Calculated properties

| compound | space group | functional | result |
|---|---|---|---|
| BiAgSBr₂ | #63 | r2SCAN+rVV10 | S-site Vzz -7.94 ×10²¹ V/m²; EFG asymmetry (S) 0.43; modulus of the sulfur nuclear quadrupole coupling e²Qq/h 13.3 MHz; frequency of the uppermost S NQR line 6.87 MHz; Br-site Vzz 11.8 ×10²¹ V/m²; EFG asymmetry (Br) 0.54 |
| YCu2GaAl | Imm2 | r²SCAN | Al-site Vzz -0.70 ×10²¹ V/m²; EFG asymmetry (Al) 0.80; modulus of the aluminum nuclear quadrupole coupling e²Qq/h 2.48 MHz; frequency of the uppermost Al NQR line 0.677 MHz |
| Ga₄Pt₆Ca | #187 | r²SCAN | Ca-site Vzz -1.86 ×10²¹ V/m²; EFG asymmetry (Ca) 0.00; modulus of the calcium nuclear quadrupole coupling e²Qq/h 1.83 MHz; frequency of the uppermost Ca NQR line 0.392 MHz |
| GaRu₃Sc₃Ge₂ | #189 | r²SCAN | Sc-site Vzz -2.15 ×10²¹ V/m²; EFG asymmetry (Sc) 0.55; modulus of the scandium nuclear quadrupole coupling e²Qq/h 11.5 MHz; frequency of the uppermost Sc NQR line 2.38 MHz; Ru-site Vzz 6.54 ×10²¹ V/m²; EFG asymmetry (Ru) 0.00 |
| Zn₂ZrMg | #123 | r²SCAN | Mg-site Vzz -0.14 ×10²¹ V/m²; EFG asymmetry (Mg) 0.00; modulus of the magnesium nuclear quadrupole coupling e²Qq/h 0.680 MHz; frequency of the uppermost Mg NQR line 0.204 MHz; Zr-site Vzz 3.00 ×10²¹ V/m²; EFG asymmetry (Zr) 0.00 |
| Sn₂Sr₅ | #15 | r²SCAN | Sn-site Vzz 4.67 ×10²¹ V/m²; EFG asymmetry (Sn) 0.26 |
| SrAu2Te2 | P-3m1 | r2SCAN+rVV10 | Sr-site Vzz 0.39 ×10²¹ V/m²; EFG asymmetry (Sr) 0.00; modulus of the strontium nuclear quadrupole coupling e²Qq/h 2.85 MHz; frequency of the uppermost Sr NQR line 0.475 MHz; Te-site Vzz -39.2 ×10²¹ V/m²; EFG asymmetry (Te) 0.00 |
| Na2Ga2SiS6 | Fdd2 | r²SCAN | Na-site Vzz 0.90 ×10²¹ V/m²; EFG asymmetry (Na) 0.75; modulus of the sodium nuclear quadrupole coupling e²Qq/h 2.26 MHz; frequency of the uppermost Na NQR line 1.23 MHz; Ga-site Vzz -3.54 ×10²¹ V/m²; EFG asymmetry (Ga) 0.76 |
| YMo3B7 | Pnma | r²SCAN | Y-site Vzz 2.23 ×10²¹ V/m²; EFG asymmetry (Y) 0.60 |
| RhV₂C | #166 | r²SCAN | C-site Vzz 0.10 ×10²¹ V/m²; EFG asymmetry (C) 0.00 |
| RhTl₂Cl₆ | #148 | r2SCAN+rVV10 | Tl-site Vzz 1.90 ×10²¹ V/m²; EFG asymmetry (Tl) 0.00; Rh-site Vzz -1.02 ×10²¹ V/m²; EFG asymmetry (Rh) 0.00; Cl-site Vzz 17.2 ×10²¹ V/m²; EFG asymmetry (Cl) 0.04 |
| AgCoLi₂H₆ | #164 | r²SCAN | Li-site Vzz 0.172 ×10²¹ V/m²; EFG asymmetry (Li) 0.00; modulus of the lithium nuclear quadrupole coupling e²Qq/h 0.167 MHz; frequency of the uppermost Li NQR line 0.083 MHz; Co-site Vzz 3.91 ×10²¹ V/m²; EFG asymmetry (Co) 0.00 |